First-principles data

1. RuCo3NiSi10 in Imm2: DFT (PBEsol) volume of the unit cell 390.8 Å³, number of formula units Z 2
2. Al1 Sc3 Si2 in No. 63: r2SCAN meta-GGA volume of the unit cell (Z = 4) 457.4 Å³
3. Al1 Ga1 In2 P4 in No. 8: GFN1-xTB (tight binding) volume of the unit cell (16 atoms) 380.9 Å³
4. O3 Sr1 Ti1 in No. 160: r2SCAN meta-GGA volume of the unit cell (hexagonal axes) 180.0 Å³, number of atoms in the cell 15, volume per atom 12.00 Å³
5. Cl6 Cs2 Sb1 in No. 141: HSEsol volume of the unit cell (Z = 8) 2284 Å³
6. B2 CoFe in No. 221: MEAM (force field) volume of the unit cell (Z = 1) 23.36 Å³, volume per atom 11.68 Å³
7. Zn3As2 in P42/nmc: DFT (PBE) volume of the unit cell (Z = 8) 846.0 Å³, volume per atom 21.15 Å³
8. matlockite-type SrFBr in No. 129: DFT (PBEsol) volume of the unit cell (6 atoms) 127.6 Å³
9. Cs1 I2 N6 Rb3 in No. 75: DFT (PBEsol) volume of the unit cell 319.4 Å³, number of formula units Z 1
10. Li1 Rh1 Si1 Zr1 in No. 216: DFT-LDA volume of the unit cell 225.2 Å³, number of formula units Z 4, volume per atom 14.07 Å³
11. MgLa2BiO6 in R-3: PET-MAD-S 1.6 (machine-learned potential) volume of the unit cell (hexagonal axes) 422.1 Å³, number of formula units Z 3, volume per atom 14.07 Å³
12. As1 Co1 Ti1 in No. 62: r2SCAN meta-GGA volume of the unit cell (12 atoms) 159.5 Å³
13. Ba1 Hf2 O6 Sn1 in No. 225: DFT-LDA volume of the unit cell (40 atoms) 547.5 Å³
14. In1 Se2 Y1 in No. 166: HSE06+D3 volume of the unit cell (hexagonal axes) 323.4 Å³, number of atoms in the cell 12
15. Ba1 Cl4 Pb1 in No. 123: DFT (PBEsol) volume of the unit cell 176.9 Å³, number of atoms in the cell 6, volume per atom 29.49 Å³
16. RhSn4 in P3121: HSE06 hybrid DFT volume of the unit cell 345.5 Å³, number of atoms in the cell 15
17. B3 Cs1 O5 in No. 19: LAK volume of the unit cell (36 atoms) 488.2 Å³
18. S3 Se1 Sn2 in No. 11: PBE+D3(BJ) volume of the unit cell (12 atoms) 278.5 Å³, volume per atom 23.21 Å³
19. Ba1 Bi1 O5 V1 in No. 1: r2SCAN+rVV10 volume of the unit cell (16 atoms) 256.3 Å³
20. Co1 Ru1 in No. 166: DFT-LDA (remark: doubtful) volume of the unit cell (hexagonal axes) 69.26 Å³, number of formula units Z 3
21. In4AlP3Bi2 in I-4m2: vdW-DF2 volume of the unit cell (20 atoms) 655.0 Å³
22. cubic AlN in No. 216: r2SCAN0 volume of the unit cell 82.16 Å³, number of atoms in the cell 8
23. Al1 In2 P1 Sb2 in No. 156: MACE-MPA-0 (machine-learned potential) volume of the unit cell 182.6 Å³, number of formula units Z 1
24. K1 Sb1 Te2 in No. 166: r2SCAN meta-GGA volume of the unit cell (hexagonal axes) 430.4 Å³, number of formula units Z 3, volume per atom 35.86 Å³